DFT results

r²SCAN gives Cs3TaO2S2 (Imm2) (0.5 GPa) a lowest optical phonon at the zone centre (negative if imaginary) of -72.25 cm⁻¹, a mean electronic relative permittivity of 2.997 and a long-wavelength refractive index (mean over directions) of 1.731. r²SCAN predicts that LaRhAs (P6_3/mmc) has a resistivity times mean free path along worst axis of 83.0 ×10⁻¹⁶ Ω m². r2SCAN+rVV10 gives Y6Sb2AsTe3 (C2/m) a states at the Fermi level per eV per atom of its element (Y 4d) of 0.57, a states at the Fermi level per eV per atom of its element (Sb 5s) of 0.004, a states at the Fermi level per eV per atom of its element (Sb 5p) of 0.077, a states at the Fermi level per eV per atom of its element (As 4s) of 0.003, a states at the Fermi level per eV per atom of its element (As 4p) of 0.038 and a states at the Fermi level per eV per atom of its element (Te 5s) of 0.003. r2SCAN+rVV10 predicts that C10H12AgN7O3 (P-1) has an energy above hull of 317 meV/atom, a cohesive energy of 4.66 eV/atom and a density of 2.03 g/cm³. r²SCAN gives Na5MoO4N (Cmcm) an elastic constant (C11) of 124 GPa, an elastic constant (C12) of 49.3 GPa, an elastic constant (C13) of 22.2 GPa, an elastic constant (C22) of 101 GPa, an elastic constant (C23) of 42.0 GPa and an elastic constant (C33) of 122 GPa. r²SCAN gives YSc2Ga4 (I4/mmm) a reflectance (450 nm) of 48 %, a reflectance (550 nm) of 51 %, a reflectance (633 nm) of 44 % and a reflectance (650 nm) of 47 %. r2SCAN+rVV10 predicts that R-3m RbSmS2(11-20) on Pm-3m SrTiO3(100) has a work of separation of 0.976 J/m², a shortest distance across of 2.32 Å and an interface dipole of -0.424 eV. r2SCAN+rVV10 gives ordered BaTe0.5Se2.5 (Cm) a bulk over shear modulus of 1.63, a longitudinal sound speed of 3.36 km/s, a transverse sound speed of 1.95 km/s, a mean sound speed of 2.17 km/s, a Debye temperature of 206 K and a minimum lattice thermal conductivity of 0.41 W/(m K). r2SCANh predicts that lithium hexatitanate (C2/m) has an electronic permittivity of 4.37, a lowest optical vibration at Γ of 112 cm⁻¹ and a highest vibration at Γ, with the longitudinal shift of 992 cm⁻¹. r2SCAN+rVV10 shifted to the HSE06 gap gives CsRbGeS3 (C2/m) a refractive index at long wavelengths of 1.95, an electronic permittivity of 3.80, a refractive index at 589 nm of 2.01, a birefringence at long wavelengths of 0.111, a birefringence at 589 nm of 0.130 and a Abbe number of 21. r2SCAN+rVV10 with HSE06 band edges gives Ir(110) deposited on trigonal La2O3(0001) (remark: this method failed a lab check: a barrier's change between two metals on one substrate) an electron barrier of 2.71 eV and a hole barrier of 2.57 eV. r²SCAN gives Sc2VInC (P4/mmm) a mean Bader basin volume (Sc) of 11.2 Å³, a mean Bader basin volume (V) of 14.5 Å³, a mean Bader basin volume (In) of 32.6 Å³ and a mean Bader basin volume (C) of 15.9 Å³. r2SCAN with HSE06 band edges predicts that an oxygen vacancy defect (VO) in K3Nd(PO4)2 (P2_1/m) (site 2e, (x, y, z) = (0.94, 0.25, 0.9), μ limit with the lowest defect E_form) (remark: further charges may be stable; The perfect crystal gains by a distortion that a defect or a carrier set off in another calculation, so it is probably unstable at 0 K, and these numbers are for the undistorted form) has a formation energy with Fermi level in mid gap of 0.78 eV. r²SCAN gives O(i) in a-In0.1429Ga0.1429Zn0.1429O0.5714 (mean across sites) (remark: the same calculation in HSE06 failed its lab check; a learned potential made the glass) a transition level above valence band (+1/0) of 0.13 eV, a transition level above valence band (0/-1) of 0.91 eV, a transition level above valence band (-1/-2) of 0.63 eV and a transition level above valence band (0/-2) of 0.77 eV. r2SCAN+rVV10 gives YAuTe2 (R3m) (calculated at 300 K) a lattice thermal conductivity within one 100 nm grain (a) of 0.82 W/(m K), a lattice thermal conductivity within one 100 nm grain (b) of 0.82 W/(m K) and a lattice thermal conductivity within one 100 nm grain (c) of 0.23 W/(m K). r2SCAN+rVV10 gives Tl3GdBr6(0 0 1) surface (C2) a surface energy of 0.1 J/m2.